Calculated properties

[r2SCAN+rVV10] Ba2Pd5Sb4 (Fmmm, no. 69): plasma frequency = 2.97 eV, rms Fermi velocity = 4.88 ×10⁵ m/s, resistivity times mean free path = 28.8 ×10⁻¹⁶ Ω m², lowest plasma frequency = 2.88 eV, highest plasma frequency = 3.11 eV, resistivity times mean free path along best axis = 26.0 ×10⁻¹⁶ Ω m²
[r2SCAN+U] Tl3Zn2MnF9 (P-3m1, no. 164): mean Bader basin volume (Tl) = 24.5 Å³, mean Bader basin volume (Zn) = 8.5 Å³, mean Bader basin volume (Mn) = 9.7 Å³, mean Bader basin volume (F) = 12.9 Å³
[DFT-r2SCAN] EuZrSi3O9 (P-6c2, no. 188): electrons per atom (filled shells, Si 3p) = 0.9, band centre from the valence band top (filled shells, Si 3p) = -8.51 eV, electrons per atom (filled shells, O 2p) = 5.1, band centre from the valence band top (filled shells, O 2p) = -6.72 eV
[DFT-r2SCAN] MgHfN2 (I41/amd, no. 141), absolute temperature 600 K: cubic forces at classical thermal displacements percent of harmonic = 15, four phonon percent of heat carrying phonons scattering = 20, tunnelling percent of conductivity = 7
[DFT-r2SCAN] BaY4Si5O17 (P21/m, no. 11): volume = 13.4 Å³ per atom
[DFT-r2SCAN] Ca2Cu3AgGa4 (P-4m2): mean Bader charge (Ca) = 1.40 e, mean Bader charge (Cu) = -0.53 e, mean Bader charge (Ag) = -0.55 e, mean Bader charge (Ga) = -0.16 e
[r2SCAN+rVV10] Ag2GeSiTe4 (Fmm2, no. 42): electron mass (along a) = 0.15 m_e, electron mass (along b) = 0.29 m_e, electron mass (along c) = 0.38 m_e
[r2SCAN+rVV10] InTa3Se6 (P63/mcm, no. 193): interband ε2 (3 eV) = 9.1, interband ε2 (5 eV) = 11